| compound | symmetry | theory | result |
|---|---|---|---|
| InCu3Sr2 | No. 69 | DFT (r2SCAN) | ε_1 at 633 nm -10; dielectric loss factor ε″ at 633 nm wavelength 7.7 |
| Sc14HfTi | Amm2 | DFT (r2SCAN) | ρλ product along the least favorable axis 32.6 ×10⁻¹⁶ Ω m²; current spin polarisation P 36 % |